According to r²SCAN, HfZrO4 (P21/c) has an energy above the convex hull of 52 meV/atom, an atomization energy per atom of 7.62 eV per atom, a theoretical density of 7.27 g/cc and a formation energy with SOC of -3.718 eV per atom. At the r²SCAN with HSE06 band edges level, phosphorus-site sulfur (S_P) in wurtzite boron phosphide (remark: further charges may be stable) shows a no. of unpaired electrons for defect charge +1 of 0.00 and a no. of unpaired electrons for defect charge 0 of 1. According to r²SCAN, W3Rh5 (Amm2, No. 38) has a plasma frequency of 4.16 eV, a root-mean-square Fermi velocity of 3.51 ×10⁵ m/s, a resistivity–mean free path product (ρλ) of 11.2 ×10⁻¹⁶ Ω m², a min. plasma freq. of 3.79 eV, a maximum Drude plasma frequency of 4.36 eV and a ρλ along the most favorable axis of 10.8 ×10⁻¹⁶ Ω m². At the r²SCAN shifted to the HSE06 gap + SOC level, Rb2Pb2AsP (P3m1) shows a RI at 589 nm (polarization ⊥ c) of 3.95 and an index of refraction for c-polarized light (589 nm) of 2.82. According to HSE, La2BeGeO6 (Fm-3m) has a calculated band gap Eg of 5.03 eV. According to HSEsol, danburite (CaSi2B2O8) has a calculated band gap Eg of 7.65 eV. At the r²SCAN level, the Zn 2p XPS peak of Zn2Mo3O8 (P6_3mc, No. 186) (reference: zinc, in space group 194) shows a core-level binding energy referenced to the VBM of 1020.31 eV, a chemical shift of the core level of -1.49 eV, an initial-state shift of -3.31 eV and a relaxation contribution to the binding energy shift of 1.81 eV. At the HSE level, K2TaF7 (P21/c) shows a calculated smallest valence-to-conduction band separation at the same k-point of 7.96 eV, a calculated energy gap including spin-orbit interaction of 7.89 eV and a calculated direct band gap with SOC of 7.89 eV. According to GGA-PBEsol, MgRhPtAu (Pmmm, No. 47) has a lowest optical phonon frequency at Γ (imaginary shown as negative) of 88.44 cm^-1. At the r²SCAN level, Rb3NaIr2O9 (P6_3/mmc, No. 194) shows a resistivity × MFP, worst axis of 203 ×10⁻¹⁶ Ω m². According to r²SCAN, Hf5S8 (C2/m, No. 12) has an absorptive part ε2 of the interband dielectric function averaged from 800 to 2500 nm of 14. At the r²SCAN+U+rVV10 level, Ag2CuPuCl8 (P-1, No. 2) shows an occupied Pu 5f band center relative to the valence band maximum of -1.64 eV, a number of electrons in occupied 3p states per Cl atom of 5.4 and an occupied Cl 3p band center relative to the valence band maximum of -2.74 eV. According to r²SCAN+rVV10, C6H11Cd2Cl5N2O3 (P-1, No. 2) has a stiffness coefficient c11 of 35.5 GPa, a stiffness coefficient c12 of 13.8 GPa, a stiffness coefficient c13 of 8.8 GPa, a stiffness coefficient c22 of 36.6 GPa, a stiffness coefficient c23 of 11.9 GPa and a stiffness coefficient c33 of 30.5 GPa. At the r²SCAN+rVV10 shifted to the HSE06 gap level, Ga2TeSe2 (I4_1md, No. 109) shows a long-wavelength refractive index of 2.58, a high-frequency dielectric constant ε∞ of 6.66, a refractive index at 589 nm of 2.78, a long-wavelength birefringence of 0.001, an optical anisotropy Δn (589 nm) of 0.021 and an energy at which direct absorption first reaches 1 per micrometre of 2.84 eV. At the r²SCAN + SOC level, electrons in HfZrS6 (Pm) shows a thermopower S with 1e+18 carriers/cm³ at 900 K of -657 uV/K, a thermopower S with 1e+19 carriers/cm³ at 900 K of -461 uV/K, a thermopower S with 1e+20 carriers/cm³ at 900 K of -266 uV/K and a thermopower S with 1e+21 carriers/cm³ at 900 K of -117 uV/K. According to r²SCAN, La2Au2Sn (Immm, No. 71) has a density of states at the Fermi level with spin-orbit coupling of 0.77 per eV per atom. At the r²SCAN with HSE06 band edges level, titanium-site niobium (Nb_Ti) in CaHfTi2O7 (P-1, No. 2) (site multiplicity 2, Wyckoff letter i, coordinates 0.13, 0.88, 0.25) shows a (0/1+) thermodynamic transition level above the valence band edge of 3.87 eV and a (0/1+) thermodynamic transition level below the conduction band edge of 0.76 eV. At the HSE level, Ag2HgSnSe2S2 (C2, No. 5) (wavelength: 248) shows a HSE06 refractive index at 248 nm of 2.57 and a Δn at 248 nm (HSE06 bands) of 0.264. According to r²SCAN, Y2Zr3Si4 (P2_1/c, No. 14) has a reflectance at 450 nm of 42 %, a reflectance at 550 nm of 44 %, a reflectance at 633 nm of 46 % and a reflectance at 650 nm of 46 %. According to r²SCAN+U, Ca3Fe2Zr2SiO12 (I41/acd) has a ΔE to next VB (same spin) of 0.00 eV. At the HSE06+BSE level, hexagonal delafossite ScCuO2 (applied [1-100]–[11-20] shear of +3.6%) shows a RI at 589 nm (incl. excitons) of 2.500. At the GGA-PBEsol level, Hf3MnO (Pm-3m, No. 221) shows a bulk modulus K of 155 GPa. At the r²SCAN+U level, CaFeF4 (C2/c, No. 15) shows an energy above the convex hull of 24 meV/atom and a theoretical density of 3.71 g/cc. At the HSE level, Ni substituting for P (site 3 of 4) in beta-ZnP2 (P21/c) (1 in 16) (remark: doubtful: it includes the strain energy of another functional's geometry) shows an energy of substitution of 2.35 eV.